Computed values

Er3Ni7Be2 (R-3m, no. 166), (0001)-oriented surface, treated as non-magnetic; r2SCAN meta-GGA; work function: 3.33 eV
ScTaPt2 (Amm2, no. 38); r2SCAN meta-GGA; plasma frequency: 3.57 eV; rms Fermi velocity: 3.61 ×10⁵ m/s; resistivity times mean free path: 15.1 ×10⁻¹⁶ Ω m²; lowest plasma frequency: 2.58 eV; highest plasma frequency: 4.85 eV; resistivity times mean free path along best axis: 9.05 ×10⁻¹⁶ Ω m²
Ti33Ge2Si13 (F222, no. 22); r2SCAN meta-GGA; energy of formation: -0.63 eV/atom
Cu2CdSiTeS3 (Cm, no. 8); HSE06 with spin–orbit coupling; undoped conductivity over relaxation time (best conducting, 900 K): 0.00027 ×10¹⁸ per Ω m s; undoped conductivity over relaxation time (second, 900 K): 0.00017 ×10¹⁸ per Ω m s; undoped conductivity over relaxation time (third, 900 K): 0.00014 ×10¹⁸ per Ω m s
InAl2P2As (P3m1, no. 156); DFT (PBEsol); lowest optical phonon at the zone centre (negative if imaginary): 54.40 cm⁻¹; mean electronic relative permittivity: 9.607; long-wavelength refractive index (mean over directions): 3.100
KNaOsBr6 (P-31c, no. 163); r2SCAN+rVV10; nearest neighbours (Os–Br): 2.49 Å; nearest neighbours (Na–Br): 2.92 Å; nearest neighbours (K–Br): 3.20 Å
AcAsS3 (Pna21, no. 33); r2SCAN+rVV10; energy above hull: 0.0 meV/atom; cohesive energy: 4.63 eV/atom; density: 5.37 g/cm³; formation energy with spin-orbit coupling: -1.396 eV/atom
rock-salt SrO (Fm-3m, no. 225), (110)-oriented surface, SrO termination above SrO, from the bulk band edges; r2SCAN meta-GGA; surface electron affinity: 0.14 eV; vs measured: SrO (Fm-3m): surface electron affinity 1 eV